Simulation summary

Crystal & Space group & Method & Result \\
\hline
Na2Cr2TaSe6 & C2/m & DFT-r2SCAN & hole mass (along b) 1.2 m_e; hole mass (at 3° from the normal to the bc plane) 1.9 m_e; hole mass (at 3° from c) 5.0 m_e \\
Zn2GeSiN4 & I-42m & DFT-r2SCAN & hole mass (in the ab plane) 1.0 m_e; hole mass (along c) 19 m_e \\
monoclinic K2Tl2CdCl6 & C2/m, #12 & r2SCAN+rVV10 & hole mass (at 15° from [101]) 0.87 m_e; hole mass (along b) 1.4 m_e; hole mass (at 13° from [10−1]) 2.9 m_e \\
monoclinic Co3(C4O4)2(OH)2 & C2/m, #12 & DFT-r2SCAN & hole mass (along [10−1]) 1.6 m_e; hole mass (at 28° from the normal to the ab plane) 2.8 m_e \\
monoclinic Tl2Pb2USe6 & C2/m, #12 & r2SCAN+rVV10 & hole mass (along b) 1.0 m_e; hole mass (at 12° from [10−1]) 1.4 m_e; hole mass (at 9° from [101]) 4.8 m_e \\
trigonal RbTlIrCl6 & P312, #149 & r2SCAN+rVV10 & hole mass (in the ab plane) 38 m_e \\
Ce4Y2O11 & P-4m2 & DFT-r2SCAN & hole mass (in the ab plane) 3.6 m_e; hole mass (along c) 1.5 m_e \\
monoclinic Rb2Ni(SeO4)2·6H2O & P2_1/c, #14 & r2SCAN+U & hole mass (at 4° from a) 3.5 m_e; hole mass (at 4° from the normal to the ab plane) 18 m_e \\